In experiments on AlN (P63mc), the formation enthalpy is -318.6 kJ/mol (hexagonal). When AlN is calculated with r2SCAN0, the formation energy per atom is -1.69 eV atom⁻¹.

When TiTa3(PO4)6 (P1, no. 1) is calculated with r2SCAN+U, the formation energy per atom is -2.83 eV atom⁻¹.

When In3B4P4As3 (R3m) is calculated with PBEsol, the formation energy per atom is -0.08 eV atom⁻¹.

When YSiGe (P-6m2, no. 187) (P-6m2 order with 100% unlike pairs) is calculated with r2SCAN+SOC, the formation energy per atom is -0.50 eV atom⁻¹.

When MnCo2Al3 (P4/mmm, no. 123) is calculated with HSE06 (remark: doubtful: the cell isn't fully relaxed), the formation energy per atom is -0.36 eV atom⁻¹.

When RbDyMgTe3 (Cmcm, no. 63) is calculated with r2SCAN+rVV10, the formation energy per atom is -1.43 eV atom⁻¹.

When GeSb4S7 (P-3m1) is calculated with r2SCAN+D4, the formation energy per atom is -0.23 eV atom⁻¹.

We ran r²SCAN on MgHgTe2 (I-42d) and found that its formation energy per atom is -0.62 eV atom⁻¹.

When Pd2Al5 (C2/c, no. 15) is calculated with r²SCAN, the formation energy per atom is -0.53 eV atom⁻¹.

When TaV4Ru5 (P4/mmm) is calculated with r²SCAN, the formation energy per atom is -0.32 eV atom⁻¹.

We ran r²SCAN on CoIr2Al4 (R-3m, no. 166) and found that its formation energy per atom is -0.79 eV atom⁻¹.

Experimentally, Mn2B (tetragonal, I4/mcm) has a formation enthalpy of -91.6 kJ/mol (298 K). When Mn2B (P4/nmm, no. 129) is calculated with r²SCAN, the formation energy per atom is -0.04 eV atom⁻¹.

We ran r2SCAN+rVV10 on CsRa2I5 (Immm, no. 71) and found that its formation energy per atom is -1.93 eV atom⁻¹.

When Cs2AgSbCl6 double perovskite (Fm-3m, no. 225) is calculated with r²SCAN, the formation energy per atom is -1.52 eV atom⁻¹.

When Ca4YScTe6 (C2/m) is calculated with WC (remark: doubtful: it includes the strain energy of another functional's geometry), the formation energy per atom is -1.55 eV atom⁻¹.

We ran r2SCAN+rVV10 on Ge3Te2Se (P-3m1, no. 164) and found that its formation energy per atom is -0.06 eV atom⁻¹.

When Fe2Mn2Al (R-3m, no. 166) is calculated with PET-OMat-S (machine-learned potential), the formation energy per atom is -0.09 eV atom⁻¹.

In the lab, HgSe (F-43m) shows a formation enthalpy of -58 kJ/mol (α, 298 K, average of high-temperature measurements, third law vapour pressure). When tiemannite (HgSe) is calculated with HSE06 (remark: doubtful: it includes the strain energy of another functional's geometry), the formation energy per atom is -0.31 eV atom⁻¹.

We ran r2SCAN+rVV10 on Bi2AsS2 (C2/m, no. 12) and found that its formation energy per atom is -0.30 eV atom⁻¹.

Experiment gives SnSe2 (P-3m1) a formation enthalpy of -124.7 kJ/mol (298 K). When SnSe2 (Fdd2, no. 43) is calculated with PBEsol, the formation energy per atom is -0.27 eV atom⁻¹.

When Sc2Y2GaAs5 (R-3m, no. 166) is calculated with PBEsol, the formation energy per atom is -1.11 eV atom⁻¹.

When Mg2HgCdSe4 (P3m1, no. 156) is calculated with PBEsol, the formation energy per atom is -0.79 eV atom⁻¹.

We ran r²SCAN on BaSrMg (Pnma, no. 62) and found that its formation energy per atom is -0.03 eV atom⁻¹.

We ran r²SCAN on Y3RuO7 (C2221, no. 20) and found that its formation energy per atom is -3.05 eV atom⁻¹.

We ran r²SCAN on Ca4DyO(BO3)3 (Cm) and found that its formation energy per atom is -3.24 eV atom⁻¹.

When CaZnSi (I41md, no. 109) is calculated with rVV10, the formation energy per atom is -0.39 eV atom⁻¹.

We ran r²SCAN on Sc4Ru3Al (P4/mmm) and found that its formation energy per atom is -0.59 eV atom⁻¹.

We ran r2SCAN+rVV10 on SrCaS2 (R-3m, no. 166) and found that its formation energy per atom is -2.48 eV atom⁻¹.

When Zn35NbO36 (Cm) is calculated with r²SCAN, the formation energy per atom is -1.62 eV atom⁻¹.

We ran r²SCAN on LaScCS (R3m) and found that its formation energy per atom is -1.38 eV atom⁻¹.

We ran r²SCAN on Nb3Pt4Al2 (C2/m, no. 12) and found that its formation energy per atom is -0.84 eV atom⁻¹.

We ran RPA@r2SCAN on Y3PBi2 (P-3m1, no. 164) and found that its formation energy per atom is -1.30 eV atom⁻¹.